DFT-r2SCAN predicts that La2Au2Zn [P4/mbm, no. 127] has an intraband plasma frequency of 3.87 eV, an RMS Fermi velocity of 4.28 ×10⁵ m/s, a product of resistivity and mean free path of 15.0 ×10⁻¹⁶ Ω m², a minimum unscreened plasma frequency of 3.75 eV, a maximum Drude plasma frequency of 4.09 eV and a ρ0λ along the best axis of 13.3 ×10⁻¹⁶ Ω m².
DFT-r2SCAN predicts that Ba2Pt9Al16 [Immm] has an intraband plasma frequency of 4.14 eV, an RMS Fermi velocity of 5.58 ×10⁵ m/s, a product of resistivity and mean free path of 17.9 ×10⁻¹⁶ Ω m², a minimum unscreened plasma frequency of 2.15 eV, a maximum Drude plasma frequency of 5.99 eV and a ρ0λ along the best axis of 9.30 ×10⁻¹⁶ Ω m².
DFT-r2SCAN gives Y4GaSn3 [Pmm2, no. 25] an intraband plasma frequency of 3.28 eV, an RMS Fermi velocity of 4.44 ×10⁵ m/s, a product of resistivity and mean free path of 21.1 ×10⁻¹⁶ Ω m², a minimum unscreened plasma frequency of 2.00 eV, a maximum Drude plasma frequency of 4.76 eV and a ρ0λ along the best axis of 9.87 ×10⁻¹⁶ Ω m².
DFT-r2SCAN gives InSn2S4 [Cmmm, no. 65] an intraband plasma frequency of 3.76 eV, an RMS Fermi velocity of 7.06 ×10⁵ m/s, a product of resistivity and mean free path of 26.1 ×10⁻¹⁶ Ω m², a minimum unscreened plasma frequency of 3.52 eV, a maximum Drude plasma frequency of 4.08 eV and a ρ0λ along the best axis of 21.7 ×10⁻¹⁶ Ω m².
DFT-r2SCAN predicts that TaMo [P21/m] has an intraband plasma frequency of 6.00 eV, an RMS Fermi velocity of 6.65 ×10⁵ m/s, a product of resistivity and mean free path of 9.70 ×10⁻¹⁶ Ω m², a minimum unscreened plasma frequency of 5.39 eV, a maximum Drude plasma frequency of 6.43 eV and a ρ0λ along the best axis of 8.39 ×10⁻¹⁶ Ω m².
DFT-r2SCAN predicts that Y2Cu3AgAl4 [P-4m2, no. 115] has an intraband plasma frequency of 5.69 eV, an RMS Fermi velocity of 7.00 ×10⁵ m/s, a product of resistivity and mean free path of 11.1 ×10⁻¹⁶ Ω m², a minimum unscreened plasma frequency of 5.04 eV, a maximum Drude plasma frequency of 5.99 eV and a ρ0λ along the best axis of 9.83 ×10⁻¹⁶ Ω m².
DFT-r2SCAN predicts that TaNbC [C2/m, no. 12] has an intraband plasma frequency of 3.40 eV, an RMS Fermi velocity of 5.21 ×10⁵ m/s, a product of resistivity and mean free path of 24.2 ×10⁻¹⁶ Ω m², a minimum unscreened plasma frequency of 3.25 eV, a maximum Drude plasma frequency of 3.58 eV and a ρ0λ along the best axis of 22.0 ×10⁻¹⁶ Ω m².
DFT-r2SCAN gives A15 Ta3Au an intraband plasma frequency of 4.00 eV, an RMS Fermi velocity of 2.77 ×10⁵ m/s, a product of resistivity and mean free path of 9.85 ×10⁻¹⁶ Ω m² and a transport spin polarization of -3 %.
DFT-r2SCAN gives Sr2Zn4InGe3 [P-4m2] an intraband plasma frequency of 4.29 eV, an RMS Fermi velocity of 8.49 ×10⁵ m/s, a product of resistivity and mean free path of 25.8 ×10⁻¹⁶ Ω m², a minimum unscreened plasma frequency of 1.24 eV, a maximum Drude plasma frequency of 5.18 eV and a ρ0λ along the best axis of 18.1 ×10⁻¹⁶ Ω m².
DFT-r2SCAN gives CeSc3Ru3 [R3m] an intraband plasma frequency of 3.04 eV, an RMS Fermi velocity of 3.77 ×10⁵ m/s, a product of resistivity and mean free path of 21.4 ×10⁻¹⁶ Ω m², a minimum unscreened plasma frequency of 2.77 eV, a maximum Drude plasma frequency of 3.16 eV and a ρ0λ along the best axis of 19.9 ×10⁻¹⁶ Ω m².
r2SCAN+rVV10 predicts that La6As3PS2 [C2/m] has an intraband plasma frequency of 3.61 eV, an RMS Fermi velocity of 6.75 ×10⁵ m/s, a product of resistivity and mean free path of 26.2 ×10⁻¹⁶ Ω m², a minimum unscreened plasma frequency of 3.59 eV, a maximum Drude plasma frequency of 3.62 eV and a ρ0λ along the best axis of 25.6 ×10⁻¹⁶ Ω m².
DFT-r2SCAN predicts that Ti5Ge4 [P41212] has an intraband plasma frequency of 1.92 eV, an RMS Fermi velocity of 1.84 ×10⁵ m/s, a product of resistivity and mean free path of 26.8 ×10⁻¹⁶ Ω m², a minimum unscreened plasma frequency of 1.37 eV, a maximum Drude plasma frequency of 2.15 eV and a ρ0λ along the best axis of 22.3 ×10⁻¹⁶ Ω m².
DFT-r2SCAN predicts that K8Na3Tl13 [R-3m, no. 166] has an intraband plasma frequency of 0.77 eV, an RMS Fermi velocity of 2.10 ×10⁵ m/s, a product of resistivity and mean free path of 232 ×10⁻¹⁶ Ω m², a minimum unscreened plasma frequency of 0.74 eV, a maximum Drude plasma frequency of 0.78 eV and a ρ0λ along the best axis of 227 ×10⁻¹⁶ Ω m².
DFT-r2SCAN predicts that Sc4P3S [Cmmm, no. 65] has an intraband plasma frequency of 4.11 eV, an RMS Fermi velocity of 7.42 ×10⁵ m/s, a product of resistivity and mean free path of 21.8 ×10⁻¹⁶ Ω m², a minimum unscreened plasma frequency of 4.07 eV, a maximum Drude plasma frequency of 4.15 eV and a ρ0λ along the best axis of 21.4 ×10⁻¹⁶ Ω m².
DFT-r2SCAN gives V5CoRu6 [Cmmm] an intraband plasma frequency of 3.82 eV, an RMS Fermi velocity of 3.22 ×10⁵ m/s, a product of resistivity and mean free path of 12.0 ×10⁻¹⁶ Ω m², a minimum unscreened plasma frequency of 3.32 eV, a maximum Drude plasma frequency of 4.14 eV and a ρ0λ along the best axis of 10.2 ×10⁻¹⁶ Ω m².
DFT-r2SCAN gives ZnGaAl2 [P63/mmc, no. 194] an intraband plasma frequency of 9.91 eV, an RMS Fermi velocity of 13.7 ×10⁵ m/s, a product of resistivity and mean free path of 7.33 ×10⁻¹⁶ Ω m², a minimum unscreened plasma frequency of 9.32 eV, a maximum Drude plasma frequency of 10.98 eV and a ρ0λ along the best axis of 6.66 ×10⁻¹⁶ Ω m².
DFT-r2SCAN gives Ba3InGaSi2 [Imm2] an intraband plasma frequency of 2.18 eV, an RMS Fermi velocity of 3.87 ×10⁵ m/s, a product of resistivity and mean free path of 42.0 ×10⁻¹⁶ Ω m², a minimum unscreened plasma frequency of 0.69 eV, a maximum Drude plasma frequency of 3.08 eV and a ρ0λ along the best axis of 22.2 ×10⁻¹⁶ Ω m².
DFT-r2SCAN predicts that Y2ScZn2 [Immm, no. 71] has an intraband plasma frequency of 3.32 eV, an RMS Fermi velocity of 3.27 ×10⁵ m/s, a product of resistivity and mean free path of 15.9 ×10⁻¹⁶ Ω m², a minimum unscreened plasma frequency of 2.26 eV, a maximum Drude plasma frequency of 4.27 eV and a ρ0λ along the best axis of 9.82 ×10⁻¹⁶ Ω m².
DFT-r2SCAN gives CoRh4Pt [P4/mmm, no. 123] an intraband plasma frequency of 6.34 eV, an RMS Fermi velocity of 3.89 ×10⁵ m/s, a product of resistivity and mean free path of 5.43 ×10⁻¹⁶ Ω m², a minimum unscreened plasma frequency of 5.44 eV, a maximum Drude plasma frequency of 6.74 eV and a ρ0λ along the best axis of 4.71 ×10⁻¹⁶ Ω m².
DFT-r2SCAN predicts that Hf2Co2Al [Immm, no. 71] has an intraband plasma frequency of 3.63 eV, an RMS Fermi velocity of 4.11 ×10⁵ m/s, a product of resistivity and mean free path of 17.3 ×10⁻¹⁶ Ω m², a minimum unscreened plasma frequency of 2.56 eV, a maximum Drude plasma frequency of 4.86 eV and a ρ0λ along the best axis of 10.2 ×10⁻¹⁶ Ω m².
DFT-r2SCAN gives TiTa2Te4 [C2/m, no. 12] an intraband plasma frequency of 1.43 eV, an RMS Fermi velocity of 2.29 ×10⁵ m/s, a product of resistivity and mean free path of 59.5 ×10⁻¹⁶ Ω m², a minimum unscreened plasma frequency of 1.16 eV, a maximum Drude plasma frequency of 1.69 eV and a ρ0λ along the best axis of 42.2 ×10⁻¹⁶ Ω m².
r2SCAN+rVV10 predicts that Rb3Ce3CdS8 [R-3m, no. 166] has an intraband plasma frequency of 0.14 eV, an RMS Fermi velocity of 0.13 ×10⁵ m/s, a product of resistivity and mean free path of 376 ×10⁻¹⁶ Ω m², a minimum unscreened plasma frequency of 0.02 eV, a maximum Drude plasma frequency of 0.17 eV and a ρ0λ along the best axis of 253 ×10⁻¹⁶ Ω m².
DFT-r2SCAN predicts that Hf2Ni21B6 [Fm-3m] has an intraband plasma frequency of 3.16 eV, an RMS Fermi velocity of 2.37 ×10⁵ m/s and a product of resistivity and mean free path of 12.9 ×10⁻¹⁶ Ω m².
r2SCAN+rVV10 gives rock-salt LaTe [Fm-3m] an intraband plasma frequency of 5.08 eV, an RMS Fermi velocity of 6.81 ×10⁵ m/s and a product of resistivity and mean free path of 14.0 ×10⁻¹⁶ Ω m².
DFT-r2SCAN gives TiMoZn6 [P4/mmm] an intraband plasma frequency of 3.90 eV, an RMS Fermi velocity of 4.83 ×10⁵ m/s, a product of resistivity and mean free path of 16.7 ×10⁻¹⁶ Ω m², a minimum unscreened plasma frequency of 3.27 eV, a maximum Drude plasma frequency of 4.18 eV and a ρ0λ along the best axis of 13.9 ×10⁻¹⁶ Ω m².
DFT-r2SCAN gives La8Pd5Au [I-4, no. 82] an intraband plasma frequency of 1.57 eV, an RMS Fermi velocity of 1.61 ×10⁵ m/s, a product of resistivity and mean free path of 36.2 ×10⁻¹⁶ Ω m², a minimum unscreened plasma frequency of 1.56 eV, a maximum Drude plasma frequency of 1.57 eV and a ρ0λ along the best axis of 35.4 ×10⁻¹⁶ Ω m².
DFT-r2SCAN predicts that NiRuIrPt [P4mm, no. 99] has an intraband plasma frequency of 6.30 eV, an RMS Fermi velocity of 4.78 ×10⁵ m/s, a product of resistivity and mean free path of 6.23 ×10⁻¹⁶ Ω m², a minimum unscreened plasma frequency of 5.16 eV, a maximum Drude plasma frequency of 6.80 eV and a ρ0λ along the best axis of 5.19 ×10⁻¹⁶ Ω m².
DFT-r2SCAN predicts that Ca2NiPd3Ga4 [P-4m2, no. 115] has an intraband plasma frequency of 4.72 eV, an RMS Fermi velocity of 5.27 ×10⁵ m/s, a product of resistivity and mean free path of 12.8 ×10⁻¹⁶ Ω m², a minimum unscreened plasma frequency of 4.17 eV, a maximum Drude plasma frequency of 4.98 eV and a ρ0λ along the best axis of 10.8 ×10⁻¹⁶ Ω m².
DFT-r2SCAN predicts that Mg3Ag3AuZn2 [P-62m] has an intraband plasma frequency of 6.27 eV, an RMS Fermi velocity of 10.2 ×10⁵ m/s, a product of resistivity and mean free path of 13.7 ×10⁻¹⁶ Ω m², a minimum unscreened plasma frequency of 5.65 eV, a maximum Drude plasma frequency of 6.55 eV and a ρ0λ along the best axis of 12.9 ×10⁻¹⁶ Ω m².
DFT-r2SCAN predicts that SrCo2P4 [I4/mmm, no. 139] has an intraband plasma frequency of 4.02 eV, an RMS Fermi velocity of 4.77 ×10⁵ m/s, a product of resistivity and mean free path of 15.3 ×10⁻¹⁶ Ω m², a minimum unscreened plasma frequency of 3.79 eV, a maximum Drude plasma frequency of 4.13 eV and a ρ0λ along the best axis of 14.7 ×10⁻¹⁶ Ω m².
DFT-r2SCAN predicts that Ba3YbNb2O9 [P-3m1, no. 164] has an intraband plasma frequency of 1.19 eV, an RMS Fermi velocity of 1.25 ×10⁵ m/s, a product of resistivity and mean free path of 60.4 ×10⁻¹⁶ Ω m², a minimum unscreened plasma frequency of 1.16 eV, a maximum Drude plasma frequency of 1.21 eV and a ρ0λ along the best axis of 58.2 ×10⁻¹⁶ Ω m².
DFT-r2SCAN predicts that RhSe [R3m, no. 160] has an intraband plasma frequency of 3.28 eV, an RMS Fermi velocity of 4.04 ×10⁵ m/s, a product of resistivity and mean free path of 19.6 ×10⁻¹⁶ Ω m², a minimum unscreened plasma frequency of 2.44 eV, a maximum Drude plasma frequency of 4.51 eV and a ρ0λ along the best axis of 11.4 ×10⁻¹⁶ Ω m².